Formula & Space group & Method & Result \\
\hline
Ti$_{3}$NbAl$_{4}$ & Pm & OFR2 & volume of the unit cell 128.0 Å³; number of formula units Z 1 \\
Y$_{2}$TaSbO$_{8}$ & Cm & MACE-MPA-0 (machine-learned potential) & volume of the unit cell (Z = 2) 324.4 Å³; volume per atom 13.52 Å³ \\
FeSi-type RuSi & - & r2SCANh & volume of the unit cell (8 atoms) 103.0 Å³ \\
Ti$_{6}$AuPd & Pm$\bar{3}$ & r2SCAN+SOC & volume of the unit cell 129.5 Å³; number of atoms in the cell 8; volume per atom 16.18 Å³ \\
Pt$_{6}$FeNi$_{7}$ & P4/mmm & PET-OMat-S (machine-learned potential) & volume of the unit cell 183.0 Å³; number of atoms in the cell 14 \\
ordered GeS$_{0.5}$Se$_{1.5}$ & C2 & revPBE & volume of the unit cell 364.2 Å³; number of atoms in the cell 12 \\
Fe$_{3}$GeO$_{6}$ & R3 & r2SCAN+rVV10 & volume of the unit cell (hexagonal axes, Z = 3) 296.1 Å³ \\
AgCu$_{3}$In$_{2}$ & P3m1 & SCAN & volume of the unit cell 97.80 Å³; number of formula units Z 1; volume per atom 16.30 Å³ \\
GaAsO$_{4}$ & P$\bar{4}$2$_{1}$m & DFT-r2SCAN & volume of the unit cell 113.8 Å³; number of formula units Z 2 \\
CsRb$_{2}$Br$_{3}$F$_{6}$ & C2/m & r2SCANh & volume of the unit cell 676.4 Å³; number of formula units Z 2; volume per atom 28.18 Å³ \\
NiCd3 & Pm-3m & DFT-r2SCAN & volume of the unit cell 70.15 Å³; number of atoms in the cell 4; volume per atom 17.54 Å³ \\
TiW$_{2}$Mn & P4/nmm & DFT-r2SCAN & volume of the unit cell (8 atoms) 116.6 Å³ \\
Mg2Ge3O8 & C2/m & DFT-HSE06 & volume of the unit cell 268.3 Å³; number of formula units Z 2 \\
NiCu$_{2}$Al$_{3}$ & P$\bar{3}$m1 & PET-OMat-S (machine-learned potential) & volume of the unit cell (6 atoms) 76.38 Å³; volume per atom 12.73 Å³ \\
MgTiZn & P4/nmm & DFT-HSE06 & volume of the unit cell 106.1 Å³; number of atoms in the cell 6; volume per atom 17.68 Å³ \\
PbGe$_{2}$SiO$_{8}$ & Pmmm & DFT-PBE & volume of the unit cell 127.6 Å³; number of atoms in the cell 12 \\
NbWNiSi$_{6}$ & I4mm & PET-OMat-S (machine-learned potential) & volume of the unit cell (Z = 2) 246.0 Å³; volume per atom 13.67 Å³ \\
LaCuZnGa2 & I-4m2 & DFT-r2SCAN & volume of the unit cell 189.2 Å³; number of atoms in the cell 10; volume per atom 18.92 Å³ \\
Pb$_{2}$SnNbO$_{6}$ & R3m & r2SCAN+rVV10 & volume of the unit cell (hexagonal axes, 30 atoms) 412.7 Å³ \\
BeCd$_{2}$S$_{3}$ & Cmc2$_{1}$ & PET-MAD-S 1.6 (machine-learned potential) & volume of the unit cell 501.8 Å³; number of formula units Z 4 \\
Rb$_{2}$AcTa$_{2}$O$_{7}$ & I4/mmm & DFT-r2SCAN & volume of the unit cell 369.8 Å³; number of formula units Z 2 \\
Ti$_{4}$SiSb$_{2}$ & I4/mcm & DFT-r2SCAN & volume of the unit cell (28 atoms) 520.5 Å³; volume per atom 18.59 Å³ \\
InScAl$_{3}$Sb$_{5}$ & Imm2 & DFT-PBEsol & volume of the unit cell (20 atoms) 626.6 Å³ \\
ordered Y$_{3}$Sc$_{0.5}$In$_{0.5}$N$_{4}$ & C2/m & DFT (LDA) & volume of the unit cell (32 atoms) 427.6 Å³; volume per atom 13.36 Å³ \\
Al$_{5}$BiP$_{4}$ & Cmc2$_{1}$ & r2SCAN+rVV10 & volume of the unit cell (40 atoms) 890.0 Å³ \\
HfZr3Pd6Ag2 & I4mm & DFT-PBEsol & volume of the unit cell 409.2 Å³; number of formula units Z 2 \\
LaAu$_{2}$AgZn$_{2}$ & P$\bar{3}$m1 & PBEsol+D3 & volume of the unit cell (6 atoms) 113.3 Å³ \\
Ba$_{2}$Mg$_{6}$ZnIn & R$\bar{3}$m & DFT-r2SCAN & volume of the unit cell (hexagonal axes) 899.7 Å³; number of formula units Z 3 \\
Co$_{7}$Zn$_{4}$Si & Immm & DFT-r2SCAN & volume of the unit cell 273.1 Å³; number of atoms in the cell 24 \\
Sc$_{7}$In & Fm$\bar{3}$m & DFT-r2SCAN & volume of the unit cell 777.4 Å³; number of atoms in the cell 32 \\
RhIn$_{6}$ & Pmn2$_{1}$ & DFT-r2SCAN & volume of the unit cell (Z = 2) 338.7 Å³ \\
orthorhombic RbLi2I3 & Imm2 & r2SCAN+rVV10 & volume of the unit cell (12 atoms) 423.2 Å³; volume per atom 35.27 Å³ \\